With r2SCAN+rVV10, we obtain for Co2PdTa4Se12 (space group C2/m) an average volume per atom of 21.4 Å^3/atom. Calculations on FeB-type manganese monoboride (space group Pnma, orthorhombic) with DFT-LDA yield a total magnetic moment per atom of 0.78 Bohr magnetons per atom. Experiment gives MnB (Pnma) a saturation moment per atom of 0.96 μB. With DFT (r2SCAN), we obtain for MnCoSb (space group Fm-3m, cubic) a Mn 3d contribution to N(E_F) in states per eV per Mn atom of 0.23, a Co 3d contribution to N(E_F) in states per eV per Co atom of 0.41, a Sb 5s contribution to N(E_F) in states per eV per Sb atom of 0.036 and a Sb 5p contribution to N(E_F) in states per eV per Sb atom of 0.23. With SevenNet-0+D3(BJ) (machine-learned potential), we obtain for fluorine (space group Fmmm, orthorhombic) (at 2 GPa) a lowest zone-center optical phonon frequency (negative if imaginary) of 136.4 cm⁻¹. Calculations on Ho2ReB6 (space group Pbam, orthorhombic) with DFT (r2SCAN) yield a Ho 5d contribution to N(E_F) in states per eV per Ho atom of 0.15, a Re 5d contribution to N(E_F) in states per eV per Re atom of 0.80 and a B 2p contribution to N(E_F) in states per eV per B atom of 0.083. Calculations on Sc3FeCo2 (space group P4/mmm, tetragonal) with DFT (r2SCAN) yield a D_calc of 5.30 g/cm3. Calculations on LuNi2B2 (space group C2/c, monoclinic) with DFT (r2SCAN) yield an optical reflectivity R at 450 nm of 45 %, an optical reflectivity R at 550 nm of 52 %, an optical reflectivity R at 633 nm of 53 % and an optical reflectivity R at 650 nm of 54 %. With DFT (r2SCAN), we obtain for Sr3LaRhO6 (space group R-3c, rhombohedral) (at 600 K) a κ_lat (a axis) of 1.7 W m⁻¹ K⁻¹, a κ_L,b of 1.7 W m⁻¹ K⁻¹ and a κ_L,c of 2.6 W m⁻¹ K⁻¹.